Calculated properties

Al3AsGaSb3 (Amm2) / r2SCAN / unit-cell volume 443.5 Å³ / number of formula units Z 2
Cd2MgSSe2 (Cmc21) / HSEsol / cell volume V 624.2 Å³ / number of atoms in the cell 24
Na4O5Te (I4) / PBEsol / unit cell volume (Z = 2) 257.5 Å³ / volume per atom 12.87 Å³
Rb2BaZn2S4 (C2/m) / PBEsol / conventional cell volume (18 atoms) 507.0 Å³ / volume per atom 28.16 Å³
BaMoSe3 (P63/mmc) / r2SCAN / volume of the unit cell 262.9 Å³ / number of atoms in the cell 10 / volume per atom 26.29 Å³
La2Pt3Pd3 (P-4m2) / PET-OMAD-S (machine-learned potential) / unit cell volume 142.0 Å³ / number of atoms in the cell 8 / volume per atom 17.75 Å³
Sc6SbSe5 (C2/m) / r2SCAN / conventional cell volume 511.1 Å³ / number of atoms in the cell 24 / volume per atom 21.30 Å³
InN2Sc (P4/mmm) / LDA / conventional cell volume 46.60 Å³ / number of formula units Z 1
O7P2Sb (Pna21) / r2SCAN / cell volume V (80 atoms) 1052 Å³
Nb3Bi (Pm-3n) / PBEsol / unit cell volume (8 atoms) 149.7 Å³
AgCdInSe3 (Cm) / r2SCAN / unit cell volume 340.6 Å³ / number of atoms in the cell 12 / volume per atom 28.38 Å³
Co3Pt5 (Pmm2) / HSE06 (remark: doubtful: the cell isn't fully relaxed) / volume of the unit cell (Z = 1) 115.3 Å³
FrHO (Cmc21) / r2SCAN / unit cell volume 239.7 Å³ / number of formula units Z 4
Ag7Cu (Pmmm) / EAM (force field) / volume of the unit cell (Z = 1) 131.6 Å³
BeLi2SiTe4 (I-4) / r²SCAN+rVV10 / conventional cell volume 433.1 Å³ / number of formula units Z 2
AsK3Nb2Se11 (Cc) / PBE / conventional cell volume (Z = 4) 2037 Å³
Cr2N (Pbcn) / r2SCAN / unit-cell volume (Z = 4) 125.2 Å³
Ca2MgPt3Zn4 (P-4m2) / r2SCAN / volume of the conventional unit cell (10 atoms) 187.7 Å³ / volume per atom 18.77 Å³
NiTe4Tl2Zr (I-42m) / PET-OMat-S (machine-learned potential) / conventional cell volume (16 atoms) 505.8 Å³
Mo6S6Se2Ti (R-3) / r2SCAN / volume of the conventional unit cell (hexagonal axes) 818.1 Å³ / number of atoms in the cell 45
CdHg3S3Se (Amm2) / Stillinger-Weber (force field) / unit cell volume 411.8 Å³ / number of formula units Z 2 / volume per atom 25.74 Å³
NiRuSi2Zr (I-4m2) / HSE06 / unit cell volume 143.2 Å³ / number of atoms in the cell 10
AgMoRu (I4mm) / OFR2 / cell volume 92.88 Å³ / number of atoms in the cell 6 / volume per atom 15.48 Å³
ordered Sn0.5Ge0.5 (P-6m2) / LDA / unit cell volume (4 atoms) 108.9 Å³
CuPt-ordered Ga2PAs (R3m) / GFN1-xTB (tight binding) / conventional cell volume (hexagonal axes, 12 atoms) 277.9 Å³ / volume per atom 23.16 Å³
BiMnO3 (bismuth manganite) (R3m) / PBEsol / unit cell volume (hexagonal axes, 15 atoms) 184.8 Å³
Mn3Si (trimanganese silicide) (Pm-3n) / HSE06 (remark: doubtful) / unit-cell volume 123.6 Å³ / number of atoms in the cell 8
RbGaGeCl6 (P312) / PBEsol / volume of the unit cell (Z = 1) 268.7 Å³
ordered Ga0.4Al0.6Sb (Cm) / PET-MAD-S 1.6 (machine-learned potential) / unit cell volume (20 atoms) 585.9 Å³ / volume per atom 29.29 Å³
CSi6Sn (P-42m) / PBE / volume of the unit cell (8 atoms) 152.0 Å³
ordered AuSeBr0.5Cl0.5 (P1) / rVV10 / conventional cell volume 166.5 Å³ / number of atoms in the cell 6
La2Pt3Zn4In (P-4m2) / r2SCAN / unit-cell volume 199.5 Å³ / number of atoms in the cell 10